When monoclinic LaTaO4(100) covered by monoclinic La2Si2O7(011) is calculated with r2SCAN+rVV10, the ideal work of separation is 1.69 J m⁻², the shortest film–substrate distance is 2.31 Å and the interfacial dipole is -2.11 eV.
We ran hybrid DFT (HSE06) on CuLaCaS3 (No. 62) and found that its computed electronic band gap is 2.44 eV.
We ran DFT (r2SCAN) on Ni2MgSc (No. 123) and found that its density of states at the Fermi level is 0.57 per eV per atom.
We ran DFT (r2SCAN) on Ag3SbO4 (No. 20) and found that its mass density is 7.62 g/cm³, its decomposition energy ΔE_d (compound minus competing phases) is 5 meV/atom and its cohesive energy is 3.59 eV/atom.
We ran DFT (r2SCAN) on ZnRh2Ba (No. 160) and found that its absorption cross section per unit volume of a small sphere in water from 400 to 700 nm is 15 μm²/μm³ and its absorption cross section per unit volume of a small sphere in water from 700 to 1350 nm is 4.6 μm²/μm³.
We ran hybrid DFT (HSE06) on CaSrSeS(10-14) surface (No. 160) (outermost layer CaSrSeS, subsurface CaSrSeS, from the bulk band edges) and found that its CBM depth below vacuum is 1.97 eV.
When Na3As-type Na3Sb is calculated with r2SCAN + SOC (remark: The undoped crystal's own electrons and holes change the coefficient by 10 μV/K or more up to 10¹⁸ per cm³ at 900 K, and the second set's often at heavier doping and lower temperature too. Those values hang on the gap, and on giving electrons and holes the same relaxation time. r2SCAN usually makes a gap too narrow. HSE06 gives these bands a gap of 0.85 eV), the intrinsic carrier conc. (T = 600 K) is 4.8e+15 cm^-3 and the intrinsic carrier conc. (T = 900 K) is 1.7e+17 cm^-3.
When Ta6AlSn (Pm-3) is calculated with DFT (r2SCAN), the mean Ta Bader volume is 18.2 Å³, the mean Al Bader volume is 13.4 Å³ and the mean Sn Bader volume is 21.2 Å³.
We ran rVV10 on a 2D slab of As2S2Se (No. 14) (2 layers) and found that its cleavage energy is 0.42 J m⁻².
When double perovskite Cs2NaFeCl6 (Fm-3m) is calculated with r2SCAN+U+rVV10, the high-frequency edge of the phonon DOS is 307 cm-1, the highest longitudinal-optic mode frequency at the Brillouin zone centre is 305 cm-1, the arithmetic mean of the phonon frequencies is 138 cm-1, the Debye characteristic temperature from the first moment of the phonon spectrum is 265 K, the maximum phonon gap width Δω_max is 18 cm-1 and the zero-point energy is 25.6 meV/atom.
When Sc4MnMgS8 (No. 160) is calculated with DFT (r2SCAN), the high-frequency edge of the phonon DOS is 409 cm-1, the highest longitudinal-optic mode frequency at the Brillouin zone centre is 406 cm-1, the arithmetic mean of the phonon frequencies is 219 cm-1, the Debye characteristic temperature from the first moment of the phonon spectrum is 420 K, the maximum phonon gap width Δω_max is 12 cm-1 and the zero-point energy is 40.8 meV/atom.
When hole transport in In2Sc4O9 (No. 165) is calculated with HSE06 + SOC, the Seebeck coefficient at 600 K and a carrier concentration of 1e+18 cm⁻³ is 810 uV/K, the Seebeck coefficient at 600 K and a carrier concentration of 1e+19 cm⁻³ is 612 uV/K, the Seebeck coefficient at 600 K and a carrier concentration of 1e+20 cm⁻³ is 414 uV/K and the Seebeck coefficient at 600 K and a carrier concentration of 1e+21 cm⁻³ is 219 uV/K.
We ran DFT (r2SCAN) on GaRuMg (No. 47) and found that its formation energy is -0.24 eV/atom.
We ran DFT (r2SCAN) on Ba2Zn4Ge3Bi (No. 115) and found that its ε_2^inter(3 eV) is 18 and its ε_2^inter(5 eV) is 6.4.
We ran HISS+SOC on ZnAuPtSr (No. 160) (on the lattice of SrPtCuZn) (remark: doubtful) and found that its mean Fermi velocity ⟨v_F⟩ is 7.823 10⁵ m/s.
We ran DFT (r2SCAN) on 121Sb Mössbauer spectroscopy of Nb14TaSb (No. 123) and found that its isomer shift (IS) at the Sb site relative to InSb is 2.74 mm/s, its Sb quadrupole coupling constant is 0.21 mm/s, its principal EFG component V_zz at the Sb site is -0.49 ×10²¹ V/m² and its η of the EFG at Sb is 0.00.